LiMg<sub>6</sub>ScO<sub>8</sub> (P4/mmm, No. 123) was studied in r²SCAN, where its energy above hull equals 23 meV/atom, its cohesive energy equals 5.43 eV/atom and its density equals 3.59 g/cm³. amorphous Si82Na12Ca6 oxide was studied in r²SCAN+rVV10 (remark: a learned potential made the glass; this method failed its lab check; its conductivities tend to be low), where its Allen-Feldman thermal conductivity at 300 K equals 0.864 W/(m K) and its thermal diffusivity at 300 K equals 0.486 mm²/s. Zinc at the lithium position (Zn<sub>Li</sub>) in LiCuCO<sub>3</sub> (P2<sub>1</sub>/c, No. 14) was studied in r²SCAN with HSE06 band edges, where its transition level above valence band (+1/-1) equals 2.13 eV, its transition level below conduction band (+1/-1) equals 1.43 eV, its transition level above valence band (-1/-3) equals 2.64 eV and its transition level below conduction band (-1/-3) equals 0.92 eV. ScMg<sub>8</sub>Pd<sub>6</sub> (R-3, No. 148) was studied in r²SCAN, where its width of hyperbolic range equals 0.00 eV and its mean interband ε2 from 800 to 2500 nm equals 39. Ba<sub>2</sub>CoUO<sub>6</sub> (Fm-3m, No. 225) was studied in r²SCAN+U, where its shear modulus equals 50.1 GPa, its Young's modulus equals 132 GPa, its Poisson ratio equals 0.32, its density equals 7.50 g/cm³, its hydrostatic bulk modulus equals 122 GPa and its universal anisotropy index equals 0.11. Within r²SCAN+rVV10, the fluorite-type PrH<sub>2</sub>(111)/rhombohedral KNdTe<sub>2</sub>(0001) interface, lattice match 2 is found to have a shortest distance across of 2.70 Å and an interface dipole of 0.852 eV. Within r²SCAN, Sr<sub>7</sub>AuGa<sub>16</sub>Te<sub>16</sub>Se<sub>16</sub> (P2, No. 3) is found to have a bulk modulus of 28 GPa. Ca<sub>2</sub>Cu<sub>3</sub>AgSn<sub>4</sub> (P-4m2, No. 115) was studied in r²SCAN, where its calculated band gap with spin-orbit coupling equals 0.00 eV. ScPSe (P4/nmm) was studied in r²SCAN, where its mean Bader charge (Sc) equals 1.72 e, its mean Bader charge (P) equals -0.59 e and its mean Bader charge (Se) equals -1.13 e. Within HISS, SrNiP (P-6m2, No. 187) (on the lattice of SrPtP) is found to have a density of states within about 0.2 eV of the Fermi level of 0.340 states/eV per atom and a spin polarisation near the Fermi level of -23.59 %. Within r²SCAN, Co3Nb on amorphous HfO2 (remark: a learned potential made the glass) is found to have a work function of the parted electrode of 4.15 eV and a unrelaxed work of separation of 2.33 J/m². Within r²SCAN+rVV10, glassy Ge<sub>0.23</sub>Se<sub>0.77</sub> (remark: a learned potential made the glass) is found to have an electronic dielectric constant of 6.69 and a static dielectric constant of 8.75. Within r²SCAN, Ba<sub>2</sub>ZnTeO<sub>6</sub> (R-3m, No. 166) (remark: has imaginary modes) is found to have an electronic permittivity of 3.95, a refractive index of 1.99, a birefringence of 0.012, a reflectance below the gap of 0.109, an electronic polarisability of 16.7 Å³ per formula unit and a highest polar longitudinal frequency of 752 cm-1. Within PBEsol, In<sub>6</sub>NSb<sub>2</sub>PAs<sub>2</sub> (Cm, No. 8) is found to have a density of states within about 0.4 eV of the Fermi level of 0.152 states/eV per atom and an energy of mixing from In6NP3As2 and In6NSb3As2 in the Cm structure of 7.282 meV/atom. Within r²SCAN, NiRu<sub>3</sub>P<sub>4</sub> (Pm, No. 6) is found to have an interband ε2 (0.5 eV) of 24, an interband ε2 (0.75 eV) of 20, an interband ε2 (1 eV) of 20, an interband ε2 (1.25 eV) of 24, an interband ε2 (1.5 eV) of 21 and an interband ε2 (2 eV) of 18. In<sub>2</sub>GaBi<sub>3</sub> (Cm, No. 8) was studied in r²SCAN, where its formation energy equals 0.06 eV/atom. Within r²SCAN, Li<sub>2</sub>YIn (Fm-3m, No. 225) is found to have an interband ε2 (0.5 eV) of 22, an interband ε2 (0.75 eV) of 23, an interband ε2 (1 eV) of 23, an interband ε2 (1.25 eV) of 18, an interband ε2 (1.5 eV) of 16 and an interband ε2 (2 eV) of 14. the cubic BaZrO<sub>3</sub>(110)/cubic NiAl(110) interface was studied in r²SCAN+rVV10 (remark: this method missed its lab check), where its static permittivity of the film's bulk crystal along the normal equals 50.1 and its electronic permittivity of the film's bulk crystal along the normal equals 4.51. AuCuBr<sub>6</sub> (P3, No. 143) was studied in PET-OMAD-S (machine-learned potential), where its volume equals 26.1 Å³/atom. Mg on Al's site in Ga3AlSb4 (P-43m) was studied in r²SCAN+rVV10 with HSE06 band edges, where its transition level above valence band (0/-1) equals 0.02 eV and its transition level below conduction band (0/-1) equals 1.04 eV. the hexagonal TaB<sub>2</sub>(0001)/cubic PdCu<sub>3</sub>(111) interface was studied in r²SCAN+rVV10, where its work of separation equals 4.51 J/m², its shortest distance across equals 2.51 Å and its contact potential equals 0.02 eV. Within r²SCAN, Ti3Nb2Sb (Pmm2) is found to have a volume of 18.0 Å³/atom. SrCuSb (P6<sub>3</sub>/mmc, No. 194) was studied in GAM, where its density of states within about 0.4 eV of the Fermi level equals 0.262 states/eV per atom. Ti<sub>6</sub>CrSb<sub>2</sub> (Amm2, No. 38) was studied in MACE-MPA-0 (machine-learned potential) (remark: doubtful: it relaxed to a cell whose proportions differ from the given one's by over 8%), where its formation energy equals -0.34 eV/atom. Sc4N3H3 (C2/m) was studied in r²SCAN, where its density equals 3.40 g/cm³, its energy above competing phases equals 165 meV/atom and its cohesive energy equals 5.13 eV/atom. Tl<sub>2</sub>Sn<sub>2</sub>S<sub>3</sub>(100) surface (C2/c, No. 15) (outermost layer half a layer of S, subsurface TlSn, from the bulk band edges) was studied in HSE06, where its surface electron affinity equals 4.14 eV. Cd2VO3(PO4) (Cm) was studied in r²SCAN shifted to the HSE06 gap, where its onset of direct absorption at 1 per μm equals 4.58 eV, its calculated onset above band gap equals 0.16 eV, its onset of direct absorption at 10 per μm equals 4.70 eV, its direct absorption at 589 nm equals 0.00 per μm and its efficiency of an ideal solar cell 0.5 μm thick by direct absorption equals 0.0 %. lithium manganese phosphate (LiMnPO<sub>4</sub>) (Pnma, No. 62) was studied in r²SCAN+U, where its rms displacement at 298 K (Li, a) equals 0.146 Å, its rms displacement at 298 K (Li, b) equals 0.142 Å, its rms displacement at 298 K (Li, c) equals 0.149 Å, its rms displacement at 298 K (Mn, a) equals 0.079 Å, its rms displacement at 298 K (Mn, b) equals 0.080 Å and its rms displacement at 298 K (Mn, c) equals 0.087 Å. Within r²SCAN with HSE06 band edges, a crystalline HfYC<sub>2</sub> electrode on a-ZrO<sub>2</sub>, with 2 O/nm² at the interface (remark: a learned potential made the glass; doubtful) is found to have a hole barrier of 4.399 eV. Ba3CuNb2O9 (C2/m) was studied in r²SCAN+U, where its quadrupole coupling size (Nb) equals 7.62 MHz and its highest NQR line (Nb) equals 1.19 MHz. Within r²SCAN, FeNi3Cu4 (C2/m) is found to have a formation energy of 0.03 eV/atom. Within HSE06, ruthenium at the cadmium position (Ru<sub>Cd</sub>) in zinc blende cadmium telluride is found to have a transition level above valence band (+2/+1) of 0.16 eV, a transition level below conduction band (+2/+1) of 1.41 eV, a transition level above valence band (+1/0) of 0.58 eV, a transition level below conduction band (+1/0) of 0.99 eV, a transition level above valence band (0/-1) of 1.03 eV and a transition level below conduction band (0/-1) of 0.54 eV.